Simulation summary

Calculations on N on O's site in hexagonal La2O3 [P-3m1] with HSE (remark: the host may rearrange around N_O(+2)) yield a trap level E_t − E_v (0/2+) of 1.93 eV and a trap depth E_c − E_t (0/2+) of 3.38 eV. With DD-RSH-CAM, we obtain for Cl on O's site in SrV2O6 [C2/m] (site 4i at 0.32 0 0.85) (remark: further charges may be stable; The perfect crystal gains by a distortion that a defect or a carrier set off in another calculation, so it is probably unstable at 0 K, and these numbers are for the undistorted form) a trap level E_t − E_v (0/+) of 2.04 eV and a trap depth E_c − E_t (0/+) of 3.26 eV. Calculations on antisite titanium on the scandium sublattice (Ti(Sc)) in trigonal ScTiSbO6 [P-31c, No. 163] with HSE yield a trap level E_t − E_v (0/+) of 3.10 eV and a trap depth E_c − E_t (0/+) of 1.33 eV. Calculations on chromium on the copper site (Cr(Cu)) in monoclinic Cu2CdSiSeS3 [Cm, No. 8] with r2SCAN with HSE06 band edges (remark: further charges may be stable) yield a trap level E_t − E_v (0/+) of 1.03 eV and a trap depth E_c − E_t (0/+) of 1.06 eV. With r2SCAN with HSE06 band edges, we obtain for interstitial H in Lu6WO12 [R-3] a trap level E_t − E_v (0/+) of 3.29 eV and a trap depth E_c − E_t (0/+) of 1.03 eV. With r2SCAN with HSE06 band edges, we obtain for a vacancy on the platinum sublattice (V(Pt)) in orthorhombic Rb2Pt(CN)4 [Imma, No. 74] a trap level E_t − E_v (+/2+) of 1.21 eV, a trap depth E_c − E_t (+/2+) of 2.27 eV, a trap level E_t − E_v (0/+) of 2.18 eV and a trap depth E_c − E_t (0/+) of 1.30 eV. Calculations on a vacancy on the fluorine sublattice (V(F)) in rhombohedral ThNF [R-3m, No. 166] with DD-RSH-CAM yield a trap level E_t − E_v (0/+) of 2.50 eV, a trap depth E_c − E_t (0/+) of 1.43 eV, a trap level E_t − E_v (−/0) of 3.32 eV and a trap depth E_c − E_t (−/0) of 0.61 eV. With HSE, we obtain for nitrogen on the tellurium site (N(Te)) in cubic Nb3Sb2Te5 [I-43m, No. 217] (Wyckoff position 12d at (0.25, 0.5, 0)) a trap level E_t − E_v (−/0) of 0.84 eV and a trap depth E_c − E_t (−/0) of 0.40 eV. With HSE, we obtain for the titanium-fluorine pair (Ti(Hf)–F(i)) in monoclinic HfO2 (remark: the host may rearrange around Ti_Hf–F_i(0); Ti_Hf–F_i can rearrange into a lower defect) a trap level E_t − E_v (−/0) of 1.32 eV and a trap depth E_c − E_t (−/0) of 4.37 eV. With HSE, we obtain for Sb on Si's site next to interstitial C in diamond cubic Si [Fd-3m] a trap level E_t − E_v (+/2+) of 0.01 eV, a trap depth E_c − E_t (+/2+) of 1.13 eV, a trap level E_t − E_v (0/+) of 0.67 eV, a trap depth E_c − E_t (0/+) of 0.48 eV, a trap level E_t − E_v (−/0) of 1.05 eV and a trap depth E_c − E_t (−/0) of 0.09 eV. With HSE, we obtain for Si on Ga's site in CuAu-ordered InGaP2 [P-4m2] a trap level E_t − E_v (0/+) of 1.75 eV and a trap depth E_c − E_t (0/+) of 0.01 eV. With DD-RSH-CAM, we obtain for a vacancy on the oxygen sublattice (V(O)) in rhombohedral Bi6SeO12 [R-3, No. 148] (Wyck. 18f, x/a = 0.04, y/b = 0.16, z/c = 0.89) (remark: further charges may be stable) a trap level E_t − E_v (0/2+) of 1.78 eV and a trap depth E_c − E_t (0/2+) of 1.83 eV. With HSE, we obtain for yttrium on the aluminum site (Y(Al)) in alpha-Al2O3 [R-3c, No. 167] a trap level E_t − E_v (0/+) of 0.41 eV and a trap depth E_c − E_t (0/+) of 7.70 eV. With r2SCAN+rVV10 with HSE06 band edges, we obtain for a native oxygen interstitial (O(i)) in monoclinic CuAsO4 [C2/m, No. 12] a trap level E_t − E_v (0/+) of 1.35 eV and a trap depth E_c − E_t (0/+) of 0.80 eV. With HSE, we obtain for a vacancy on the barium sublattice (V(Ba)) in podlesnoite (BaCa2(CO3)2F2) (remark: further charges may be stable) a trap level E_t − E_v (2−/−) of 1.09 eV and a trap depth E_c − E_t (2−/−) of 5.68 eV. With DD-RSH-CAM, we obtain for the hydrogen interstitial (H(i)) in rhombohedral BiScO3 [R3c, No. 161] a trap level E_t − E_v (−/+) of 3.90 eV and a trap depth E_c − E_t (−/+) of 0.97 eV.